Computed values

Task: estimate the r²SCAN+rVV10 result for monoclinic AlPoBr (P2₁/c, monoclinic) (evaluated at temperature T = 600 K).
Answer: upper cut-off frequency enclosing 50% of the integrated spectral thermal conductivity κ(ω) for 100 nm grains 27 cm-1 and upper cut-off frequency enclosing 90% of the integrated spectral thermal conductivity κ(ω) for 100 nm grains 259 cm-1

Task: estimate the r²SCAN+rVV10 result for cubic cesium tetrathioarsenate (I4̄3m, cubic).
Answer: electron band mass 1.10 m0

Task: estimate the HSE06+SOC result for electrons in YB4 (P4/mbm).
Answer: Seebeck coefficient α for a doping density of 1e+18/cm³ at 900 K 3 μV K⁻¹, Seebeck coefficient α for a doping density of 1e+19/cm³ at 900 K 3 μV K⁻¹, Seebeck coefficient α for a doping density of 1e+20/cm³ at 900 K 2 μV K⁻¹ and Seebeck coefficient α for a doping density of 1e+21/cm³ at 900 K -8 μV K⁻¹

Task: estimate the hybrid DFT (HSE06) result for PtSi2O5 (Pnma).
Answer: calculated band-gap energy 3.6 eV